Computed values

PET-OMAD-S (machine-learned potential) gives Nb4CN3 in P4/mmm a lowest optical phonon at the zone centre (negative if imaginary) of -206.1 cm⁻¹.
PBE gives Ti5Nb4Ga in P4/mmm a density of 6.57 g/cm³, an energy above competing phases of 77 meV/atom, a cohesive energy of 5.75 eV/atom and a states at Fermi level of 1.82 per eV per atom.
r2SCAN predicts that intermetallic Rb2Pt3Au2 in R-3m has a density of 10.70 g/cm³, a cohesive energy of 3.70 eV/atom and a states at Fermi level of 0.69 per eV per atom.
r2SCAN+rVV10 gives thallium niobium oxide (TlNbO4) in C2/c a computed least direct gap of 2.16 eV.
HSE06@PBE predicts that tetragonal rutile SnO2 (+2.25% equibiaxial strain in (001)) has a computed band gap of 2.53 eV. In the lab, unstrained SnO2 (P42/mnm) shows a band gap of 3.6 eV (0 K).
VASP (PBEsol) gives 500 °C-annealed MoS2 with a WS2 content of 10% and tantalum doping of 10^20.7 cm⁻³ (growth conditions: 800 °C, anion share 1, 10^−2 bar hydrogen) (remark: hydrogen from H2 or its compound with the anion, whichever gives it the lower chemical potential) a log10 of the holes per cm³ of 20.70, an acceptor level of 0.0992 eV, a log10 of the solubility per cm³ of 20.48 and a supersaturation of 0.136 eV.
r2SCAN predicts that TlGaMo2O8 in P-3m1 has a volume of 17.0 Å³ per atom.
r2SCAN+rVV10 predicts that copper chromium telluride (CuCr2Te4) in Fd-3m has a largest atomic moment of 3.07 μB, a magnetisation of 0.37 T, a size of the spin polarisation at Fermi level of 39 % and a lead of parallel spins over the best other order of 37 meV per magnetic atom. Experimentally, it has an ordered moment of 1.982 μB (spinel, for Cr, 298 K, B site) and a saturation moment per atom of 0.704 μB (spinel, 4 K).
r2SCAN gives B2 LuAu in Pm-3m (-1.5% equibiaxial strain in (001)) a resistivity times mean free path, ρλ (in the basal plane) of 11.41 10⁻¹⁶ Ω m², a resistivity times mean free path, ρλ (along c) of 10.34 10⁻¹⁶ Ω m² and a mean in-plane stress, positive in tension of -2.071 GPa.
r2SCAN gives SrSnXe2F6 in Fm-3m a computed band gap of 4.83 eV.
PBEsol gives lithium gallium hydride (LiGaH4) in Cmcm a density of 2.11 g/cm³.
r2SCAN+rVV10 predicts that Sb in P63mc has a density of 6.04 g/cm³, a cohesive energy of 2.75 eV/atom and a states at Fermi level of 0.164 per eV per atom. As measured, Sb (R-3m) has a cohesive energy of 264.4 kJ/mol. As measured, Sb (α, R-3m) has a density of 6.68 g/cm³.